Q: What does SCAN give for hexagonal Be (beryllium) (P63/mmc) (remark: the same as without the splitting, since it has no polar mode)?
A: The highest zone-centre mode frequency (LO/TO splitting included) is 692 1/cm.